First-principles data

crystal, space group, theory, result
hafnium orthosilicate (HfSiO4), P21/c, SevenNet-l3i5+D3(BJ) (machine-learned potential), unit cell volume 119.6 Å³; number of atoms in the cell 12
GeSi5N8, R-3m, PET-OMat-S (machine-learned potential), volume of the conventional unit cell (hexagonal axes) 366.1 Å³; number of formula units Z 3